Simulation summary

CuAu (101)/rutile-structured TiO2 (110) interface / r2SCAN+rVV10 / interfacial separation 1.98 Å
Cr (110)/TiSi (210) interface / r2SCAN+rVV10 / interfacial separation 1.84 Å
Al (111)/Ti-terminated PbTiO3 (100) interface / r2SCAN+rVV10 / interfacial separation 2.06 Å
Rh (111)/LiF (110) interface / r2SCAN+rVV10 / interfacial separation 2.41 Å